Simulation summary

TlIn5S6 (P21/m, No. 11) by r2SCAN+rVV10 => effective mass of electrons 0.58 m0